{"compound": "Ra₂HfS₄", "space_group": "I4/mmm", "method": "r2SCAN+rVV10", "volume of the unit cell (Z = 2) [Å³]": 397.3}
{"compound": "Li5FeGe2O8", "space_group": "C2", "method": "PBE+U", "volume of the unit cell (32 atoms) [Å³]": 369.9, "volume per atom [Å³]": 11.56}
{"compound": "Nb₂WReS₈", "space_group": "Pm", "method": "r2SCAN+rVV10", "volume of the unit cell (24 atoms) [Å³]": 445.3}
{"compound": "Cu₃Ga", "space_group": "Pm3̄m", "method": "DFT (r2SCAN)", "volume of the unit cell (Z = 1) [Å³]": 48.56}
{"compound": "Li₃Al", "space_group": "P6₃/mmc", "method": "DFT (PBE)", "volume of the unit cell (8 atoms) [Å³]": 137.2}
{"compound": "Sn2GeTe2Se2", "space_group": "C2/m", "method": "DFT (r2SCAN)", "volume of the unit cell [Å³]": 396.8, "number of formula units Z": 2}
{"compound": "AlMoCo₄", "space_group": "F4̄3m", "method": "EAM (force field)", "volume of the unit cell (Z = 4) [Å³]": 318.1}
{"compound": "HgAl2S4", "space_group": "I-4", "method": "DFT (r2SCAN)", "volume of the unit cell [Å³]": 317.9, "number of formula units Z": 2, "volume per atom [Å³]": 22.71}
{"compound": "YAgAu₂", "space_group": "I4/mmm", "method": "DFT (PBEsol)", "volume of the unit cell [Å³]": 156.1, "number of atoms in the cell": 8}
{"compound": "SrCaO₂", "space_group": "R3̄m", "method": "rigid-ion Morse (force field)", "volume of the unit cell (hexagonal axes) [Å³]": 182.4, "number of formula units Z": 3, "volume per atom [Å³]": 15.20}
{"compound": "Fe₆AlGe₂", "space_group": "P6̄2m", "method": "MACE-MPA-0 (machine-learned potential)", "volume of the unit cell (Z = 1) [Å³]": 112.7, "volume per atom [Å³]": 12.53}
{"compound": "chromic sulphate (Cr₂(SO₄)₃)", "space_group": "R3̄", "method": "rVV10", "volume of the unit cell (hexagonal axes) [Å³]": 1282, "number of formula units Z": 6, "volume per atom [Å³]": 12.57}
{"compound": "ScAl3N4", "space_group": "Amm2", "method": "DFT (r2SCAN)", "volume of the unit cell [Å³]": 182.6, "number of formula units Z": 2}
{"compound": "MoP2", "space_group": "P21", "method": "DFT (PBEsol)", "volume of the unit cell (6 atoms) [Å³]": 86.38}
{"compound": "Gd₄Al₄O₁₁", "space_group": "Pm", "method": "DFT (r2SCAN)", "volume of the unit cell (Z = 1) [Å³]": 206.0, "volume per atom [Å³]": 10.84}
{"compound": "CaZrC₄", "space_group": "P1̄", "method": "DFT (PBE)", "volume of the unit cell [Å³]": 79.62, "number of formula units Z": 1}